DFT results

r2SCAN-L run on MgRuGa [Cmcm] finished: volume of the unit cell = 188.6 Å³, number of formula units Z = 4
DFT (r2SCAN) run on BaAgCuF6 [P312] finished: conventional cell volume (9 atoms) = 149.7 Å³, volume per atom = 16.63 Å³
LAK run on GdIn3 [Pm-3m] finished: unit cell volume (4 atoms) = 106.3 Å³
DFT-PBEsol run on Li4CaPbTa4O14 [Cmmm] finished: conventional cell volume = 564.7 Å³, number of atoms in the cell = 48, volume per atom = 11.76 Å³
DFT (r2SCAN) run on Y3PN4 [R3m] finished: unit cell volume (hexagonal axes) = 327.1 Å³, number of formula units Z = 3, volume per atom = 13.63 Å³
DFT (r2SCAN) run on CsCl-type TiOs finished: unit cell volume (Z = 1) = 29.34 Å³
DFT-PBE run on TiMoSi4 [Cmme] finished: unit cell volume = 334.6 Å³, number of formula units Z = 4, volume per atom = 13.94 Å³
MACE-MPA-0 (machine-learned potential) run on Rb2NaAuO [P4/mmm] finished: volume of the unit cell (Z = 1) = 147.0 Å³
r2SCAN-L run on HfTaNb [I4mm] finished: unit cell volume = 117.2 Å³, number of atoms in the cell = 6, volume per atom = 19.53 Å³
DFT-PBEsol run on Rb5CuBiSb [R3m] finished: unit cell volume (hexagonal axes, Z = 3) = 954.0 Å³
CHGNet 0.3.0 (machine-learned potential) run on CrGeO4 [I41md] finished: unit cell volume (24 atoms) = 238.0 Å³
SG4 run on Zr5C [R-3m] finished: cell volume (hexagonal axes) = 355.9 Å³, number of formula units Z = 3
rev-vdW-DF2 run on Hg2GeSiBi4 [I-4] finished: volume of the unit cell = 580.7 Å³, number of formula units Z = 2
BEEF-vdW run on In4AlP2Sb3 [R3m] finished: unit-cell volume (hexagonal axes) = 946.6 Å³, number of atoms in the cell = 30
SG4 run on Ge3SSeTe [Imm2] (remark: doubtful: it relaxed to a cell whose proportions differ from the given one's by over 8%) finished: unit cell volume (12 atoms) = 263.7 Å³
DFT (r2SCAN) run on Cu4Zn2SiGeS8 [Amm2] finished: cell volume (32 atoms) = 582.3 Å³, volume per atom = 18.20 Å³
r2SCAN+rVV10 run on Mg3Pb2HgS6 [P3m1] finished: volume of the conventional unit cell = 319.0 Å³, number of formula units Z = 1
DFT (r2SCAN) run on KAsH [C2/m] finished: conventional cell volume = 280.2 Å³, number of formula units Z = 4
DFT (r2SCAN) run on HMnO2 [Cmcm] finished: volume of the unit cell = 139.5 Å³, number of atoms in the cell = 16
DFT (r2SCAN) run on Na2ZnSnS4 [I-42m] finished: conventional cell volume = 394.8 Å³, number of atoms in the cell = 16
r2SCAN+D3 run on TbB2 [P6/mmm] finished: cell volume (3 atoms) = 36.42 Å³
MS1 run on Tl2SrSnTe4 [I-42m] finished: volume of the unit cell (16 atoms) = 565.5 Å³, volume per atom = 35.34 Å³
r2SCAN+rVV10 run on W2IrNi [Pmmm] finished: unit-cell volume (Z = 1) = 55.87 Å³, volume per atom = 13.97 Å³
DFT (r2SCAN) run on Mg2Sc2RhAg3 [I4/mmm] finished: cell volume = 578.6 Å³, number of atoms in the cell = 32